Simulation summary

crystal; space group; case; theory; remark; result
ordered InSb0.5P0.5; I-42d; p-type carriers; r²SCAN + spin-orbit coupling; The undoped crystal's own electrons and holes change the coefficient by 10 μV/K or more up to 10¹⁸ per cm³ at 600 K and up to 10¹⁹ at 900 K, and the second set's often at heavier doping and lower temperature too. Those values, of which some even have their sign reversed, hang on the gap, and on giving electrons and holes the same relaxation time. r2SCAN usually makes a gap too narrow. HSE06 gives these bands a gap of 0.69 eV; "highest power factor over relaxation time (300 K) 6.1 ×10¹⁰ W/(m K² s); highest power factor over relaxation time (600 K) 23 ×10¹⁰ W/(m K² s); highest power factor over relaxation time (900 K) 46 ×10¹⁰ W/(m K² s)"
K2BaCaCl6; P21/c; -; hybrid DFT (HSE06); -; calculated band gap 6.78 eV
IrBrCl6; C2/c; -; r²SCAN+rVV10; -; magnetic moment 0.00 μB per atom
PtInF6; C2/m; Ge substituting for In, 1 in 4; rVV10; -; "lattice constant a 5.482 Å; lattice constant b 8.227 Å; lattice constant c 5.321 Å; mean distance from the doped site to its 6 nearest neighbours 1.894 Å; change in volume per atom -0.793 %"
NaAlSiO4; Pca21; O vacancy, at (0.24, 0.35, 0.4), Wyckoff 4a; DD-RSH-CAM; further charges may be stable; "transition level above valence band (+2/0) 4.89 eV; transition level below conduction band (+2/0) 4.79 eV"
Ba3SrPa2O9; C2; -; DFT (r2SCAN); -; "electrons per atom (filled shells, Ba 5p) 5.9; band centre from the valence band top (filled shells, Ba 5p) -11.04 eV; electrons per atom (filled shells, Pa 6d) 1.7; band centre from the valence band top (filled shells, Pa 6d) -2.66 eV; electrons per atom (filled shells, Pa 5f) 1.5; band centre from the valence band top (filled shells, Pa 5f) -1.45 eV"
AlB2-type vanadium diboride; P6/mmm; uniaxial strain ε = +1.5% along [0001]; hybrid DFT (HSE06); -; "density of states within about 0.2 eV of the Fermi level 0.306 states/eV per atom; mean Fermi velocity 6.123 10⁵ m/s; energy relative to the unstrained cell 2.870 meV/atom; uniaxial stress, positive in tension 7.894 GPa"
BaGeAs2O8; C2/m; -3% biaxial strain parallel to (001), zero out-of-plane strain; HSE12s; -; calculated band gap 5.77 eV
bismuth oxysulfide; Pnnm; -; DFT (r2SCAN); -; "strongest infrared line 47 cm-1; strongest infrared line's intensity 1693 km/mol; total infrared intensity 7063 km/mol; highest polar longitudinal frequency 544 cm-1"
Pt(111) on V-ended SrVO3(001) (cubic perovskite structure); -; -; r²SCAN+rVV10; this method failed its lab check; "work of separation 1.12 J/m²; work of adhesion (at most twice the metal's surface energy) 1.12 J/m²; contact angle 118 degrees"
Cs2TiI2Br4; I4/mmm; -; r²SCAN+rVV10; -; "hole mass (in the ab plane) 1.8 m_e; hole mass (along c) 0.78 m_e"
Au5Sb3; Pmm2; P atom occupying a Sb lattice site (site 1 of 3), 1 of 12 replaced; optB88-vdW; doubtful: it includes the strain energy of another functional's geometry; substitution energy 0.10 eV
Ba2PdAu; P21/m; -; DFT (r2SCAN); -; "shear modulus 14.7 GPa; Young's modulus 38.5 GPa; Poisson ratio 0.31; density 7.43 g/cm³; hydrostatic bulk modulus 33.0 GPa; universal anisotropy index 0.24"
Hf2VS2Se4; Cm; +1% (001) biaxial strain; r²SCAN+D3(BJ); -; magnetic moment 0.12 μB per atom
La2MgNi3Sn4; P-4m2; -; DFT (r2SCAN); -; "electrons per atom (filled shells, Sn 5s) 1.4; band centre from the Fermi level (filled shells, Sn 5s) -7.64 eV; electrons per atom (filled shells, Sn 5p) 3.0; band centre from the Fermi level (filled shells, Sn 5p) -2.67 eV"
KScSe4; P4/nbm; -; r²SCAN+rVV10; -; "mean Bader basin volume (K) 21.2 Å³; mean Bader basin volume (Sc) 10.9 Å³; mean Bader basin volume (Se) 29.0 Å³"
full-Heusler Ba2AuSb; -; -; hybrid DFT (HSE06); -; calculated smallest direct gap 1.361 eV
Mg6PtZn5; P2/m; -; DFT (r2SCAN); -; "unscreened plasma energy of free electrons 6.59 eV; least unscreened plasma energy over polarisations 5.70 eV; lowest plasmon 12.35 eV; plasmonic quality −ε1/ε2 at 633 nm 1.9; sunlight absorbed by an opaque piece 16 %; daylight through a 10 nm film 21 %"
Ca2ZnSb2O8; C2/m; gap: G0W0; the Bethe-Salpeter equation (on r²SCAN's bands); -; "binding energy of the lowest singlet exciton by the Bethe-Salpeter equation 0.569 eV; height of the first bright exciton above the lowest singlet 343 meV; separation of the lowest singlet from the first that isn't dark 343 meV; total oscillator strength of the first bright exciton 0.20 per nm³; best-polarised oscillator strength of the first bright exciton 0.6 per nm³; height of the lowest singlet exciton above the lowest triplet 83.2 meV"
Sr4GeBr4; C2/m; -; r²SCAN+rVV10; -; "electron mass (along b) 0.28 m_e; electron mass (at 18° from a) 0.50 m_e; electron mass (at 18° from the normal to the ab plane) 1.4 m_e"
Cs2RbCu2Br6; C2/m; -; r²SCAN+rVV10; -; magnetic moment 0.09 μB per atom
ordered Hf0.5Zr0.5S2; C2/m; -; r²SCAN+rVV10; -; "quadrupole coupling size (Zr) 2.21 MHz; highest NQR line (Zr) 0.664 MHz"
C17H12FNO; P-1; -; r²SCAN+rVV10; -; "electrons per atom (filled shells, C 2p) 2.8; band centre from the valence band top (filled shells, C 2p) -4.99 eV; electrons per atom (filled shells, H 1s) 0.7; band centre from the valence band top (filled shells, H 1s) -6.13 eV; electrons per atom (filled shells, O 2p) 4.7; band centre from the valence band top (filled shells, O 2p) -3.41 eV"
SrAu2Ga5; Immm; -; DFT (r2SCAN); -; states at Fermi level with spin-orbit coupling 0.31 per eV per atom